First-principles data

1. Na2PbCdO4 (space group C2/m, No. 12): r2SCAN unit cell volume (Z = 2) 209.3 Å³